r2SCAN meta-GGA run on Ag2F3 (R-3c) finished: total magnetic moment per formula unit = 1.0 μB
r2SCAN meta-GGA run on diruthenium trioxide (Ru2O3) (Pbcn) finished: magnetic moment = 0.00 μB per formula unit